cubic Ca6Sb2ON in Fm-3m, #225 by r2SCAN meta-GGA -> wavelength (dip in reflectance) 620 nm, reflectance (dip in reflectance) 13 %